Computed values

Calculations on amorphous Zn–Ge–Mg–Ga–O (23.1 at.% Zn, 12.8 at.% Ge, 3.9 at.% Mg, 3 at.% Ga and 57.2 at.% O) with r²SCAN+rVV10 (remark: a learned potential made the glass; this method failed its lab check; its conductivities tend to be low) yield a κ_AF(300 K) of 0.761 W/(m·K) and an α(300 K) of 0.297 mm²/s.
Calculations on amorphous In–Hf–O (34.8 at.% In, 4.3 at.% Hf and 60.9 at.% O) with r²SCAN+rVV10 (remark: a learned potential made the glass; this method failed its lab check; its conductivities tend to be low) yield a κ_AF(300 K) of 0.791 W/(m·K) and an α(300 K) of 0.323 mm²/s.
With r²SCAN+rVV10, we obtain for amorphous Si–Al–Zr–O (16.1 at.% Si, 14.7 at.% Al, 5 at.% Zr and 64.2 at.% O) (remark: a learned potential made the glass; this method failed its lab check; its conductivities tend to be low) a κ_AF(300 K) of 0.930 W/(m·K) and an α(300 K) of 0.453 mm²/s.
Calculations on amorphous SbSe (atomic ratio Sb:Se = 47:53) with r²SCAN+rVV10 (remark: a learned potential made the glass; this method failed its lab check; its conductivities tend to be low) yield a κ_AF(300 K) of 0.176 W/(m·K) and an α(300 K) of 0.135 mm²/s.
With r²SCAN+rVV10, we obtain for amorphous Zn–Ga–In–Zr–O (12.3 at.% Zn, 11.9 at.% Ga, 9 at.% In, 7.8 at.% Zr and 59.1 at.% O) (remark: a learned potential made the glass; this method failed its lab check; its conductivities tend to be low) a κ_AF(300 K) of 0.838 W/(m·K) and an α(300 K) of 0.331 mm²/s.
Calculations on amorphous Zr–Ta–Ti–O (17.2 at.% Zr, 8.6 at.% Ta, 6.1 at.% Ti and 68.1 at.% O) with r²SCAN+rVV10 (remark: a learned potential made the glass; this method failed its lab check; its conductivities tend to be low) yield a κ_AF(300 K) of 0.910 W/(m·K) and an α(300 K) of 0.370 mm²/s.
With r²SCAN+rVV10, we obtain for amorphous GeSbTeSe (atomic ratio Ge:Sb:Te:Se = 44:14:31:11) (remark: a learned potential made the glass; this method failed its lab check; its conductivities tend to be low) a κ_AF(300 K) of 0.166 W/(m·K) and an α(300 K) of 0.123 mm²/s.
With r²SCAN+rVV10, we obtain for amorphous SiCOH (atomic ratio Si:C:O:H = 58:19:7:16, 2.457 g/cm3) (remark: a learned potential made the glass; this method failed its lab check; its conductivities tend to be low) a κ_AF(300 K) of 0.726 W/(m·K) and an α(300 K) of 0.379 mm²/s.